Simulation summary

At the DFT (r2SCAN) level, La2Cu4AgSn3 (space group P-4m2) shows a volume of the unit cell of 209.8 Å³ and a number of formula units Z of 1. At the DFT (PBEsol) level, ordered K0.75Rb0.25TlS (space group P3m1) shows a unit cell volume of 378.6 Å³ and a number of atoms in the cell of 12. At the GFN1-xTB (tight binding) level, Al5NAs4 (space group Imm2) shows a volume of the unit cell of 383.7 Å³ and a number of atoms in the cell of 20. At the DFT (r2SCAN) level, BeZnSi2As4 (space group P-42c) shows a volume of the unit cell (16 atoms) of 322.4 Å³. At the DFT (r2SCAN) level, Na2(BF4)F (space group I-42m) shows a unit-cell volume of 416.0 Å³ and a number of atoms in the cell of 32. At the DFT (r2SCAN) level, Pb2Ga2O5 (space group Immm) shows a cell volume (18 atoms) of 387.7 Å³. According to DFT (PBEsol), MoPd (space group Pmma) has a volume of the unit cell (Z = 2) of 58.75 Å³. At the DFT (PBEsol) level, Ni3S4 (space group Fd-3m) shows a unit cell volume (Z = 8) of 806.4 Å³. According to r2SCANh, ScGaO3 (space group R-3) has a conventional cell volume (hexagonal axes, 30 atoms) of 316.8 Å³. At the DFT-LDA level, MgGaAlSe2TeS (space group P1) shows a conventional cell volume of 174.6 Å³ and a number of atoms in the cell of 7. At the hybrid DFT (HSE06) level, LuAgOS (space group Cmme) shows a cell volume of 276.3 Å³, a number of atoms in the cell of 16 and a volume per atom of 17.27 Å³. At the PET-OMAD-S+D3(BJ) (machine-learned potential) level, BiSbTe3 (space group C2/m) shows a cell volume V of 611.6 Å³ and a number of atoms in the cell of 20. At the MACE-MPA-0 (machine-learned potential) level, KSbO3 (space group R-3) shows a cell volume V (hexagonal axes) of 479.8 Å³ and a number of formula units Z of 6. According to DFT (r2SCAN), SrHg2Tl2 (space group I4/mmm) has a unit-cell volume (Z = 2) of 298.2 Å³. According to DFT-LDA, Cd3SnSe4 (space group I-42m) has a unit cell volume (Z = 2) of 470.3 Å³. According to AM05, VAgAl2 (space group P4/mmm) has a volume of the conventional unit cell (4 atoms) of 59.64 Å³.